Computed values

Within DFT (r2SCAN), the Hf-Co-Pd compound Hf3Co2Pd in P4/mmm is found to have an energy above the hull (EAH) of 36 meV per atom, a cohesive energy of 5.91 eV atom⁻¹, a Fermi-level density of states of 0.61 per eV per atom, a bare electronic specific heat coefficient γ of 8.70 mJ/(mol K²), a ρ_calc of 12.63 g/cm³ and a ΔEf with SOC of -0.474 eV atom⁻¹.
Within r2SCAN, harmonic, aluminum fluoride oxide (AlOF) in P-6m2 is found to have a ratio of upper to lower edge energy of the lowest-energy phonon gap with the r2SCAN meta-GGA (taken as 1 if gapless) of 1, a zero-point energy (r2SCAN) of 82.8 meV per atom and an entropy of lattice vibrations at 298 K at the r2SCAN level of 42.3 J/(mol K).
Ca2Rh3Zn in R-3m was studied in PBEsol+DMFT, where its linear specific heat coefficient γ equals 9.228 mJ/(mol K²).
the La-Y-Cu-Ga compound LaYCu2Ga2 in P-3m1 was studied in DFT (r2SCAN), where its energy above the hull (EAH) equals 15 meV per atom, its cohesive energy equals 4.12 eV atom⁻¹, its Fermi-level density of states equals 0.59 per eV per atom, its bare electronic specific heat coefficient γ equals 8.40 mJ/(mol K²) and its ρ_calc equals 6.61 g/cm³.
Within PBEsol+DMFT, the Nb-Mn-Co-Zn compound Nb3Mn5Co3Zn in P3m1 (-1.5% strain applied along the [0001] axis) is found to have a linear specific heat coefficient γ of 46.94 mJ/(mol K²).
Within DFT (r2SCAN), the Ti-Mn compound Ti5Mn3 in P4/mmm is found to have an energy above the hull (EAH) of 24 meV per atom, a cohesive energy of 4.21 eV atom⁻¹, a Fermi-level density of states of 0.70 per eV per atom, a bare electronic specific heat coefficient γ of 13.28 mJ/(mol K²) and a ρ_calc of 5.81 g/cm³.
thallium iron selenide (TlFeSe2) in C2/m was studied in PBEsol+DMFT (remark: not the ground state), where its linear specific heat coefficient γ equals 11.480 mJ/(mol K²).
ordered Hg0.5Zn0.5O in Pna2_1 was studied in DFT (r2SCAN), where its Cv(50 K) equals 15.2 J/(mol K), its Cv(100 K) equals 25.4 J/(mol K), its Cv(200 K) equals 35.8 J/(mol K), its Cv(298 K) equals 41.4 J/(mol K), its Cv(600 K) equals 47.2 J/(mol K) and its Cv(1000 K) equals 48.8 J/(mol K).
BaAu11Zn in C2/m was studied in DFT (r2SCAN), where its energy above the hull (EAH) equals 14 meV per atom, its cohesive energy equals 3.43 eV atom⁻¹, its Fermi-level density of states equals 0.29 per eV per atom, its bare electronic specific heat coefficient γ equals 8.8 mJ/(mol K²), its ρ_calc equals 15.56 g/cm³ and its ΔEf with SOC equals -0.257 eV atom⁻¹.
cadmium tin antimonide (CdSnSb2) in I-42d was studied in r2SCAN+rVV10, where its energy above the hull (EAH) equals 0.0 meV per atom, its cohesive energy equals 2.65 eV atom⁻¹, its Fermi-level density of states equals 0.001 per eV per atom, its bare electronic specific heat coefficient γ equals 0.012 mJ/(mol K²), its ρ_calc equals 5.73 g/cm³ and its ΔEf with SOC equals -0.054 eV atom⁻¹.
hafnium tungsten nitride (Hf3WN6) in Ibca was studied in PET-MAD, harmonic, on a structure that the potential relaxed and DFT didn't, where its upper-to-lower edge frequency ratio of the lowest phonon band gap (machine-learning potential, 1 if no gap) equals 1.1, its MLIP zero-point energy E_ZPE equals 70.1 meV per atom and its S_vib (298 K, MLIP) equals 198 J/(mol K).
Within r2SCAN, harmonic, at constant volume, cesium actinium niobium oxide (CsAcNb2O7) in P4/mmm is found to have a CV(298 K) from r2SCAN harmonic phonons of 220 J/(mol K).
Within PET-OMAD-S (machine-learned potential), gold(III) phosphate (AuPO4) in C2/c (remark: doubtful: it relaxed to a cell whose proportions differ from the given one's by over 8%) is found to have a minimum optical phonon frequency ω_min at the Γ point (imaginary modes negative) of 92.91 cm^-1, an average linear CTE at 300 K of 0.216 ppm/K, a Gruneisen gamma at 300 K of 0.007, a Cp(300 K) of 100.08 J/(mol K) and an entropy (298.15 K) of 110.76 J/(mol K).
Hf0.83Lu0.17O0.77N0.77 glass was studied in r2SCAN+rVV10 (remark: a learned potential made the glass), where its S_vib(300 K) equals 2.60 k_B per atom and its zero-point energy equals 65.7 meV per atom.
Si49C40N11 glass (mass density 2.613 g cm⁻³) was studied in r2SCAN+rVV10 (remark: a learned potential made the glass; the glass is under strong stress), where its S_vib(300 K) equals 1.34 k_B per atom and its zero-point energy equals 96.7 meV per atom.
the Ca-Cu-Zn compound CaCuZn4 in P-6m2 (element: Zn) was studied in r2SCAN, harmonic, where its ratio of upper to lower edge energy of the lowest-energy phonon gap with the r2SCAN meta-GGA (taken as 1 if gapless) equals 1, its zero-point energy (r2SCAN) equals 26.0 meV per atom, its entropy of lattice vibrations at 298 K at the r2SCAN level equals 223.2 J/(mol K), its average vibrational frequency of Zn (r2SCAN) equals 136 cm^-1, its zinc mean force constant ⟨F⟩ calculated with r2SCAN equals 81 N/m and its RMS displacement of Zn along one axis at 0 K (r2SCAN) equals 0.0473 Å.